When xenotime O₄PY is calculated with rSCAN, the conventional cell volume is 284.8 Å³ and the number of formula units Z is 4. When CoPd₂Ni₉ intermetallic (space group No. 123) is calculated with MACE-MPA-0 (machine-learned potential), the conventional cell volume (12 atoms) is 141.0 Å³ and the volume per atom is 11.75 Å³. When ZnCo3Te4O12 (space group P-1) is calculated with HSE06 (remark: not the ground state), the conventional cell volume (Z = 1) is 243.0 Å³. We ran r2SCAN on CaPd₂Zn₄ intermetallic (space group No. 136) and found that its conventional cell volume (14 atoms) is 235.2 Å³ and its volume per atom is 16.80 Å³. When S (space group No. 152) is calculated with PBE+D3, the conventional cell volume (3 atoms) is 78.83 Å³. We ran SevenNet-0 (machine-learned potential) on Y₃AlO₆ (yttrium aluminum oxide) (space group No. 146) and found that its conventional cell volume (hexagonal axes, 30 atoms) is 391.8 Å³ and its volume per atom is 13.06 Å³. We ran WC on AgAlTe₂ (silver aluminum telluride) (space group No. 122) and found that its conventional cell volume is 480.9 Å³ and its number of formula units Z is 4. We ran PET-OMat-S (machine-learned potential) on NiAs-type FeO (remark: doubtful: it relaxed to a cell whose proportions differ from the given one's by over 8%) and found that its conventional cell volume (4 atoms) is 42.47 Å³. When CaFe2Si2 (space group I4/mmm) is calculated with r2SCAN, the conventional cell volume (Z = 2) is 155.9 Å³. We ran vdW-DF-C09 on SrCaIr₂Si₂ (strontium calcium iridium silicide) (space group No. 99) and found that its conventional cell volume (6 atoms) is 122.9 Å³ and its volume per atom is 20.48 Å³. When GeInSbTe₄ (space group No. 119) is calculated with PBEsol, the conventional cell volume is 421.5 Å³ and the number of atoms in the cell is 14. When Co₄MnVS₈ (cobalt manganese vanadium sulfide) (space group No. 160) is calculated with PET-OMat-S (machine-learned potential), the conventional cell volume (hexagonal axes) is 629.0 Å³, the number of atoms in the cell is 42 and the volume per atom is 14.98 Å³.